Simulation summary

- TaPt (Pmma): DFT-HSE06 frequency of the lowest Γ-point optical mode (negative values denote imaginary frequencies) 49.54 cm^-1
- InSe3 (P1), I_Se, site 1a at 0.56 0.9 0.86: r2SCAN+rVV10 with HSE06 band edges (+/−) transition level above the valence band 0.91 eV, (+/−) transition level below the conduction band 0.50 eV
- InGaTe3 (Cmc21): HSEsol median optical transition energy 3.838 eV
- TiFe5 (Cmmm): DFT-r2SCAN energy cost of the most favourable interchange of two atoms of different species 0.25 eV
- Ca6AgAu3 (P21/m): DFT-r2SCAN DOS at EF 0.66 per eV per atom
- ZrH2Te (R3m): DFT-r2SCAN calculated band gap 0.43 eV
- Cu2Ga2Te3S (C2): PET-OMat-S (machine-learned potential) frequency of the lowest Γ-point optical mode (negative values denote imaginary frequencies) 56.40 cm^-1
- Li3V2Sb4(11-20) surface (P63/mmc): DFT-r2SCAN surface formation energy 0.72 J m-2
- Be2SnSiP4 (I-4): DFT-r2SCAN 16 component of the elastic stiffness tensor in Voigt notation 0.5 GPa
- Ag2AuZn8 (C2/m): DFT-r2SCAN total DOS at the Fermi energy calculated with SOC 0.24 per eV per atom
- Sr5As3F (I4/mcm): r2SCAN+rVV10 ΔHf -1.85 eV atom⁻¹
- β-calcium chromite, gap: own, wavelength: 248, period: 100, width: 30, height: 150: r2SCAN, with independent particles thin-film refractive index (n) at λ = 248 nm 2.86, film k at 248 nm 0.47
- Na2Pb3PuSe6 (C2/m): r2SCAN+rVV10 largest sphere-integrated spin magnetic moment 4.31 Bohr magnetons
- Rb2PbF4 (Pbam): r2SCAN shifted to the HSE06 gap refractive index at 589 nm for light polarized along a 1.57, refractive index nb at 589 nm 1.58, refractive index n in the crystallographic c direction at λ = 589 nm 1.60
- AuAlTe2 (I-42d): r2SCAN+rVV10 D_calc 6.73 g/cm^3, cohesion energy 3.44 eV atom⁻¹
- Ge2Te2S (Cmc21): r2SCAN+rVV10 (remark: elastically unstable) D_calc 5.61 g/cm^3
- C13H22O2 (Cc): r2SCAN+rVV10 C 2p PDOS per atom integrated over occupied states 2.9, centre of gravity of the occupied C 2p states with respect to the top of the valence band -4.58 eV, H 1s PDOS per atom integrated over occupied states 0.7, centre of gravity of the occupied H 1s states with respect to the top of the valence band -4.94 eV, O 2p PDOS per atom integrated over occupied states 4.7, centre of gravity of the occupied O 2p states with respect to the top of the valence band -4.19 eV
- Pt2BiS (P4/nmm): DFT-r2SCAN ΔHf -0.10 eV atom⁻¹
- Zr2O(PO4)2 (Cmce): DFT-r2SCAN max. polar LO freq. 1288 cm^-1
- CdAl4As4Se (R3m), N on Se's site, in the growth that favours it most: r2SCAN with HSE06 band edges defect formation enthalpy with the Fermi energy at midgap 2.32 eV
- melilite-type Ho2Be2SiO7, p-type conduction: r2SCAN+SOC (remark: The holes are so heavy that they may hop rather than move in bands, which the calculation assumes) 600 K Seebeck coefficient when doped to 1e+18 carriers per cubic centimeter 850 μV/K, 600 K Seebeck coefficient when doped to 1e+19 carriers per cubic centimeter 652 μV/K, 600 K Seebeck coefficient when doped to 1e+20 carriers per cubic centimeter 454 μV/K, 600 K Seebeck coefficient when doped to 1e+21 carriers per cubic centimeter 257 μV/K
- CsPbCrCl6 (P312): r2SCAN+U+rVV10 average on-site plus induced spin moment μs per Cr 3 Bohr magnetons
- CaWSe2O2 (I41): optB88-vdW volume 20.2 Å3/atom
- La2Te2S (R-3m), +3% biaxial strain in the (0001) plane, other dimensions held: TASK hole eff. mass (directional harmonic avg.) 1.503 m_e
- La2O2(SO4) (C2/c), La vacancy: DFT-HSE06 (2+/+) double donor level above the valence band 1.30 eV, (2+/+) double donor level below the conduction band 5.49 eV, (+/0) donor level above the valence band 1.44 eV, (+/0) donor level below the conduction band 5.36 eV
- MgTi2(PO4)3 (R-3c): r2SCAN+U K/G 2.08, longitudinal wave velocity 8.52 km s⁻¹, shear wave velocity 4.61 km s⁻¹, mean sound velocity vm 5.14 km s⁻¹, ΘD 666 K, minimum phonon thermal conductivity 1.9 W/mK
- zinc monosulfide (ZnS) (P3m1), neutral V_Zn, site 1a at 0 0 0.5, Zn-rich: DFT-r2SCAN unrelaxed defect formation energy 4.80 eV
- La12Co5S (C2/m): r2SCAN+rVV10 Bader partial charge averaged over La sites 0.73 e, Bader partial charge averaged over Co sites -1.47 e, Bader partial charge averaged over S sites -1.44 e
- PaHBr2 (R3m): r2SCAN+rVV10 Pa 6d PDOS per atom integrated over occupied states 2.1, EF-referenced center of mass of the occupied Pa 6d partial DOS -5.21 eV, Pa 5f PDOS per atom integrated over occupied states 2.0, EF-referenced center of mass of the occupied Pa 5f partial DOS -1.11 eV, H 1s PDOS per atom integrated over occupied states 1.0, EF-referenced center of mass of the occupied H 1s partial DOS -5.50 eV
- Pm-3m BaNbO3(111) on Pnma Tl2BeF4(100): r2SCAN+rVV10 with HSE06 band edges (remark: this method failed a lab check: a barrier's change between two metals on one substrate) ΦBn 1.39 eV, ΦBp 3.68 eV
- fcc Cu(111)/monoclinic Ga2Se3(010): r2SCAN+rVV10 d_min (film–substrate) 2.36 angstrom, interface dipole barrier 0.341 eV
- α-quartz silicon(IV) oxide (P3221), S_O-Na_i: DFT-r2SCAN (remark: the host may rearrange around Na_i(-1)) binding energy of the complex (S_O[0] + Na_i[−] -> (S_O–Na_i)[−], > 0 is attractive) 1.11 eV